{"formula": "MgHg2S3", "sg": "Cmc21", "case": "mercury self-interstitial, defect formation energy minimized over growth conditions", "xc": "r²SCAN+rVV10 with HSE06 band edges", "remark": "further charges may be stable", "formation energy with Fermi level in mid gap [eV]": 0.38}
{"formula": "amorphous arsenic-tellurium (41 at.% As and 59 at.% Te)", "xc": "r²SCAN+rVV10", "remark": "a learned potential made the glass", "harmonic heat capacity (100 K) [J/(g K)]": 0.185, "harmonic heat capacity (150 K) [J/(g K)]": 0.209, "harmonic heat capacity (200 K) [J/(g K)]": 0.219, "harmonic heat capacity (250 K) [J/(g K)]": 0.225, "harmonic heat capacity (300 K) [J/(g K)]": 0.228, "harmonic heat capacity (400 K) [J/(g K)]": 0.231}
{"formula": "BeP2", "sg": "P21/c", "case": "+1% equibiaxial strain in (010)", "xc": "DFT (PBEsol)", "volume [Å³ per atom]": 16.2}
{"formula": "AsTe", "sg": "Fm-3m", "case": "inner-shell 3d electrons of As atoms, reference: arsenic, in space group 166", "xc": "DFT (r2SCAN)", "binding energy from the Fermi level [eV]": 40.80, "binding energy shift [eV]": -0.90, "initial state part of the shift [eV]": -0.31, "screening part of the shift [eV]": -0.59}
{"formula": "KH4C2PO6", "sg": "P21", "xc": "DFT (r2SCAN)", "mean electron mass [electron masses]": 12.00}
{"formula": "Rh2IrTe6", "sg": "C2/m", "xc": "DFT (r2SCAN)", "resistivity times mean free path along worst axis [×10⁻¹⁶ Ω m²]": 190}
{"formula": "K3AgNp2S6", "sg": "C2/m", "xc": "hybrid DFT (HSE06)", "theoretical band gap [eV]": 2.14}
{"formula": "rock-salt CsF", "sg": "Fm-3m", "xc": "r²SCAN+D3", "elastic constant C33 [GPa]": 54.9, "elastic constant C44 [GPa]": 7.0, "elastic constant C66 [GPa]": 7.0, "lab value": "C44 7.03 GPa (NaCl structure)"}
{"formula": "Mn5FePt2Ni8", "sg": "P-1", "case": "-2% equibiaxial strain in (001)", "xc": "DFT (PBEsol)", "longest distance from Ni to its first shell of neighbours [Å]": 2.684, "strain normal to the (001) plane [%]": 0.083}
{"formula": "La2PNSe4", "sg": "P21", "xc": "r²SCAN+rVV10", "energy of formation [eV per atom]": -1.44}
{"formula": "AgScHfS4", "sg": "Imma", "case": "at 300 K", "xc": "DFT (r2SCAN)", "frequency below which heat is carried (50%) [cm-1]": 36, "frequency below which heat is carried (90%) [cm-1]": 128}
{"formula": "LaZnAl2Si", "sg": "I4mm", "xc": "DFT (r2SCAN)", "resistivity at 300 K [μΩ cm]": 25.0}